compound, space group, functional, result
CGe₂Si₅, "I4̄2m, #121", vdW-DF-C09, volume of the conventional unit cell 289.2 Å³; number of formula units Z 2; volume per atom 18.07 Å³
BaPb₂HfO₆, "R3, #146", HSE06, "volume of the conventional unit cell (hexagonal axes, Z = 3) 446.4 Å³; volume per atom 14.88 Å³"